{"formula": "Bi contact to diamond(111)", "xc": "r2SCAN", "areal energy density of the interface [J m-2]": 3.81}
{"formula": "TaRu contact to 6H-SiC(000-1)", "xc": "r2SCAN", "areal energy density of the interface [J m-2]": 1.21}
{"formula": "Nb6C5 contact to Si(110)", "xc": "r2SCAN", "areal energy density of the interface [J m-2]": 0.89}
{"formula": "YTe on InAlAs2(001)", "xc": "r2SCAN", "areal energy density of the interface [J m-2]": -0.28}
{"formula": "Mo8P5 contact to InAs(001)", "xc": "r2SCAN", "areal energy density of the interface [J m-2]": 1.16}
{"formula": "MgCu2 contact to AlGaSb2(110)", "xc": "r2SCAN", "areal energy density of the interface [J m-2]": 0.52}
{"formula": "TaPt3 contact to β-Ga2O3(100)", "xc": "r2SCAN", "areal energy density of the interface [J m-2]": 1.72}
{"formula": "Lu on Ga2AsSb(110)", "xc": "r2SCAN", "areal energy density of the interface [J m-2]": -2.63}
{"formula": "NbC contact to H-terminated diamond(111)", "xc": "r2SCAN", "areal energy density of the interface [J m-2]": 0.39}
{"formula": "GdB6 on 4H-SiC(000-1)", "xc": "r2SCAN", "areal energy density of the interface [J m-2]": 2.18}
{"formula": "TaIr3 contact to β-Ga2O3(100)", "xc": "r2SCAN", "areal energy density of the interface [J m-2]": 2.10}
{"formula": "GdSi2 contact to Si(110), with S segregation", "xc": "r2SCAN", "areal energy density of the interface [J m-2]": 0.10}
{"formula": "Ti3Pd5 contact to Si(110)", "xc": "r2SCAN", "areal energy density of the interface [J m-2]": -0.05}